## KTl(HF2)2 (space group I422)
r2SCAN results
effective mass of holes in the a–b plane: 1.4 m_e
c-axis hole mass mh,c: 0.70 m_e